Formula, Symmetry, Theory, E_f [eV per atom]
Li8NpTe6, R-3, r²SCAN+rVV10, -1.14
Bi2CoPb2Pd5Se4, C2, PBEsol, -0.34